Computed values

Calculations on amorphous SiO2/largely crystalline HfO2 with an oxide layer of 75% Lu and 25% Ca with r²SCAN with HSE06's opening (remark: a learned potential made the glass) yield a theoretical band gap of the slab of 4.879 eV.